Ga4Ir3MgY2 (space group #115)
functional: DFT (r2SCAN)
number of 4p electrons per gallium atom in filled states: 2.3
DOS-weighted average of E − E_F over occupied Ga 4p states: -3.37 eV

CuHf2P (space group #11)
functional: DFT (r2SCAN)
C11: 309 GPa
C12: 105 GPa
C13: 92.8 GPa
C22: 291 GPa
C23: 124 GPa
C33: 255 GPa

cesium tribromocuprate(II) (space group #20)
functional: r²SCAN+rVV10
effective mass of electrons: 6.80 m_0

Ti8ZnC4 (space group I4/m)
functional: DFT (r2SCAN)
mean atomic volume: 13 Å³ per atom

ScMnCoC2 (space group I-4m2)
functional: DFT (r2SCAN)
remark: metallic, and in good metals electrons carry most of the heat
Pugh's ductility index (B/G): 1.75
longitudinal sound velocity v_L: 7.05 km/s
transverse acoustic velocity: 4.01 km/s
v_m: 4.46 km/s
θ_Debye: 610 K
κ_min: 1.8 W m⁻¹ K⁻¹

gallium orthotantalate (space group #12)
functional: r²SCAN shifted to the HSE06 gap
direct optical absorption onset E_onset at 1 μm⁻¹: 6.25 eV
calculated offset of the absorption onset above the band gap: 0.42 eV
direct optical absorption onset E_onset at 10 μm⁻¹: 6.36 eV
α_dir(589 nm): 0.00 per μm
η_max of an ideal 0.5 μm thick solar cell (direct transitions only): 0.0 %

Cu2O4TbY (space group #164)
functional: hybrid DFT (HSE06)
remark: 4f levels left out
calculated E_g: 3.9 eV

Ge2O6Ti (space group #15), vanadium at the Ti position
functional: r²SCAN with HSE06 band edges
remark: further charges may be stable
unpaired-electron count n_unp at a net charge of +1: 0.00
unpaired-electron count n_unp at a net charge of 0: 1
unpaired-electron count n_unp at a net charge of -1: 2

AsCrO6Sc (space group #102)
functional: r²SCAN+U
electron effective mass m_n* (density of states): 7.6 m_0
N_c at 300 K: 5.2e+20 cm⁻³
energy offset of the next same-spin conduction band: 0.00 eV
energy separation to the opposite-spin conduction band minimum: 1.91 eV
effective mass (holes): 2.8 m_0
m*_DOS,h: 1.9 m_0

AgAu2CuMg2Sc2 (space group #115)
functional: DFT (r2SCAN)
imaginary part of the interband dielectric function at 3 eV: 7.4
imaginary part of the interband dielectric function at 5 eV: 8.2

InS6Sc3 (space group #15)
functional: hybrid DFT (HSE06)
heat of formation: -1.7 eV per atom

Al4La2Pt3Zn (space group #115)
functional: DFT (r2SCAN)
modulus of rigidity (G): 25.1 GPa
Young's modulus (Y): 70.1 GPa
Poisson ratio: 0.40
theoretical density: 8.76 g/cc
B: 114 GPa
Ranganathan–Ostoja-Starzewski anisotropy index: 0.97

CTi2Tl MAX phase, p-type carriers
functional: HSE06 + SOC
S (900 K, doping 1e+18 cm⁻³): 24 μV K⁻¹
S (900 K, doping 1e+19 cm⁻³): 24 μV K⁻¹
S (900 K, doping 1e+20 cm⁻³): 24 μV K⁻¹
S (900 K, doping 1e+21 cm⁻³): 23 μV K⁻¹

TaPtS5 (space group Cmcm), holes
functional: r²SCAN + SOC
remark: The undoped crystal's own electrons and holes change the coefficient by 10 μV/K or more up to 10²⁰ per cm³ at 300 K, up to 10²¹ at 600 K and up to 10²¹ at 900 K, and the second set's often at heavier doping and lower temperature too. Those values hang on the overlap, and on giving electrons and holes the same relaxation time. r2SCAN can close a real gap. HSE06 gives these bands no gap
S (600 K, doping 1e+21 cm⁻³): 12 μV K⁻¹

BiO6PtSb (space group #163)
functional: DFT (r2SCAN)
effective mass of electrons: 0.89 m_0

Mg5NiZn4 (space group #123), (110)-oriented surface, 4.5 Å film
functional: DFT (r2SCAN)
remark: doubtful: the cells may differ in a second way, such as a distortion that only some of them made, so their differences needn't come from the stated change
surface energy per unit area: 0.9 J m-2

HKO10P3Y (space group #2)
functional: DFT (r2SCAN)
r2SCAN band gap before spin-orbit correction: 6.36 eV

AlC2SZr4 (space group #187)
functional: DFT (r2SCAN)
EFG tensor eigenvalue V_zz for Al: -5.39 ×10²¹ V/m²
asymmetry parameter of the electric field gradient at Al: 0.00
Al quadrupolar coupling constant C_Q (absolute value): 19.1 MHz
frequency of the uppermost Al NQR line: 5.73 MHz
EFG tensor eigenvalue V_zz for C: 0.31 ×10²¹ V/m²
asymmetry parameter of the electric field gradient at C: 0.00

rhombohedral Sb2Te3 (space group R-3m)
functional: r²SCAN+rVV10
barrier height for layer gliding: 2.81 meV Å⁻²
sliding barrier ΔE_slide (larger value if there are two inequivalent gaps): 2.81 meV Å⁻²

Ba3La2N6U (space group #12)
functional: DFT (r2SCAN)
EFG tensor eigenvalue V_zz for La: 17.5 ×10²¹ V/m²
asymmetry parameter of the electric field gradient at La: 0.10
La quadrupolar coupling constant C_Q (absolute value): 87.1 MHz
frequency of the uppermost La NQR line: 18.7 MHz

TaNbO4 (space group I41)
functional: DFT (r2SCAN)
B_0: 242 GPa

AgCa2Sr (space group #63)
functional: DFT (r2SCAN)
B_0: 21 GPa

P4RuSi4 (space group #1), (101)-oriented surface, Si termination above P, from the bulk band edges
functional: DFT (r2SCAN)
conduction band minimum below the vacuum level: 3.8 eV

MnNi2Ir (space group I-4m2)
functional: DFT (r2SCAN)
mean atoms-in-molecules (AIM) basin volume for Mn: 9.6 Å^3
mean atoms-in-molecules (AIM) basin volume for Ni: 10.7 Å^3
mean atoms-in-molecules (AIM) basin volume for Ir: 17.3 Å^3